KCrVBr6 (#163); r2SCAN+U+rVV10 shifted to the HSE06 gap; real part of the refractive index at 589 nm with the electric field perpendicular to c: 1.30; refractive index nc at 589 nm: 1.83
HfTi2Ge (Cmcm); r2SCAN; magnetization M: 0.0 μB per atom
cubic Mg2Si(110) covered by rhombohedral NiBr2(0001); r2SCAN+rVV10; W_sep: 0.29 J m-2; d_min (film–substrate): 3.23 Å; interface dipole barrier: 0.76 eV
CaAu4Sb2 (#166); rSCAN; D(E) averaged from about 0.2 eV below to about 0.2 eV above EF: 0.193 states/eV per atom
BaYAgSe3 (#63), (011) face, Ag-terminated, with Se beneath, from the bulk band edges; HSE06; E_vac − E_VBM: 5.7 eV
CaCu2F11 (#140); HSE06; calculated bandgap: 2.5 eV
Na2HgSiS4 (I-4); r2SCAN+rVV10; distance to the convex hull: 35 meV atom⁻¹; crystal binding energy relative to isolated atoms: 3.44 eV/atom; mass density: 3.52 g/cm³; formation energy with SOC: -0.922 eV/atom
α-Hg3S2Cl2 (#199); r2SCAN+rVV10 shifted to the HSE06 gap; direct absorption edge (α = 10 μm⁻¹): 4.10 eV; direct absorption coefficient at 589 nm: 0.00 per μm; maximum theoretical PV efficiency for a 0.5-micrometer-thick absorber (direct absorption only): 1.2 %
AgAl3As2Te2 (#115); HSE06; magnetization M: 0.0 μB per atom
C10H9BrClNO2 (#4), 8 GPa; LDA; effective mass of electrons: 1.97 m0
NbNiRhIn (#216); r2SCAN; ε2^inter(3 eV): 25; ε2^inter(5 eV): 9.8
magnesium acetylide (#136), (001) biaxial strain, ε = +1%; HSE06+BSE; BSE refractive index at 589 nm: 2.098
Bi2MgTe4 (#166); r2SCAN+rVV10; K0: 32 GPa
Cu5As (Cmme); r2SCAN; maximum ρλ over the transport axes: 15.2 ×10⁻¹⁶ Ω m²
KPu2F8 (C2/m); r2SCAN+U; V/N: 15 A^3/atom
KCa7Si3O12F3 (#159); r2SCAN; stiffness matrix element C11: 178 GPa; stiffness matrix element C12: 66.7 GPa; stiffness matrix element C13: 53.4 GPa; stiffness matrix element C33: 141 GPa; stiffness matrix element C44: 52.5 GPa; stiffness matrix element C15: 0.6 GPa
Li8Cd4Sn4S15 (#6); r2SCAN; V/N: 23 A^3/atom
Sn3Si2 (R-3m); r2SCAN; lowest zone-center optical phonon frequency (negative if imaginary): 33.41 cm⁻¹
Co(SO4)2 (#12), at a temperature of 300 K; r2SCAN+U+rVV10; percentage ratio of third-order to harmonic forces under classical thermal sampling: 14
Sr3IrO6 (#148); r2SCAN; K0: 100 GPa
Cu3AuGe (Cmcm); r2SCAN; average QTAIM charge of Cu: 0.15 e; average QTAIM charge of Au: -0.44 e; average QTAIM charge of Ge: -0.01 e
B2 LiTl(100)/orthorhombic Rb2Se3(010); r2SCAN+rVV10 with HSE06 band edges (remark: this method failed a lab check: a barrier's change between two metals on one substrate); Schottky barrier height for electrons: 0.17 eV; Schottky barrier height for holes: 1.38 eV
Mg2CoSn (#194); r2SCAN; size of the spin moment per cobalt atom with spin-orbit interaction included: 0.76 μB
hexagonal magnesium diboride, (11-22) face; r2SCAN; E_vac − EF: 3.8 eV